Computed values

Formula, Space group, System, Theory, Remark, Binding energy (positive if they attract) (Fermi level at the host's own trapped hole's level) [eV]
anatase TiO2, I41/amd, vacancy of Ti next to interstitial H, HSE06, the host may rearrange around v_Ti–H_i(+1); the host may rearrange around v_Ti(0), 0.82